Simulation summary

crystal; space group; case; method; remark; result
CmFeAsO; P4/nmm; -; r2SCAN; -; "nearest neighbours (Cm–O) 2.31 Å; nearest neighbours (Fe–As) 2.43 Å"
hexagonal ZnTe; P6_3mc; substitutional O impurity at the Te site; r2SCAN+rVV10 with HSE06 band edges; -; "zero phonon line (hole capture at charge -1) 1.75 eV; relaxation energy (hole capture at charge -1) 0.07 eV; emission peak if radiative (hole capture at charge -1) 1.69 eV; emission width at 300 K (hole capture at charge -1) 0.14 eV"
rock salt SmTe; -; 4f electrons in the valence; PBE+U; -; formation energy -1.72 eV/atom
matlockite-type CaHBr; -; scheme: MBD-FI, parts: layers; HSE06 without dispersion (on r2SCAN+rVV10's structures); -; exfoliation energy in HSE06 without a dispersion term -1.6 meV/Å²
La3IrIn3Ge2; P-62m; -; r2SCAN; -; "plasma frequency 2.36 eV; rms Fermi velocity 4.53 ×10⁵ m/s; resistivity times mean free path 40.5 ×10⁻¹⁶ Ω m²; lowest plasma frequency 2.01 eV; highest plasma frequency 2.94 eV; resistivity times mean free path along best axis 24.1 ×10⁻¹⁶ Ω m²"
Sr2GeSe2S2; Ama2; -; r2SCAN+rVV10; -; isochoric specific heat at 298 K 0.347 J/(g K)
orthorhombic InPdTi; Cmcm; -; r2SCAN; -; "mean Bader charge (Ti) 1.14 e; mean Bader charge (Pd) -0.93 e; mean Bader charge (In) -0.21 e"
monoclinic RhCo2Se6; C2/m; -; r2SCAN; -; "states at the Fermi level per eV per atom of its element (Co 3d) 0.32; states at the Fermi level per eV per atom of its element (Rh 4d) 0.34; states at the Fermi level per eV per atom of its element (Se 4p) 0.14"
orthorhombic AlIn6Mg5; Immm; neutral Mg-on-In antisite defect (next to 1 Al, 4 In and 7 Mg), 36-atom cell, from the pure elements; MACE-MPA-0 (machine-learned potential); -; formation energy 0.02 eV
monoclinic CsOH·3H2O; P2_1/c; interstitial Cu; r2SCAN+rVV10 with HSE06 band edges; further charges may be stable; "transition level above valence band (+2/+1) 2.76 eV; transition level below conduction band (+2/+1) 3.75 eV; transition level above valence band (+1/-1) 5.19 eV; transition level below conduction band (+1/-1) 1.32 eV"
laitakarite (Bi4Se3); R-3m; -; r2SCAN+rVV10; -; "interband ε2 (3 eV) 27; interband ε2 (5 eV) 4.1"
monoclinic C10H14CoN8O2; C2/m; -; r2SCAN+rVV10; -; "energy above hull 232 meV/atom; cohesive energy 4.66 eV/atom; density 1.60 g/cm³"